Computed values

Within r2SCAN, ZnGa2Al4 [R-3m] is found to have an orbital-resolved DOS at E_F for Zn 3d (eV⁻¹ per Zn atom) of 0.013, an orbital-resolved DOS at E_F for Ga 4s (eV⁻¹ per Ga atom) of 0.12, an orbital-resolved DOS at E_F for Ga 4p (eV⁻¹ per Ga atom) of 0.24 and an orbital-resolved DOS at E_F for Al 3p (eV⁻¹ per Al atom) of 0.23.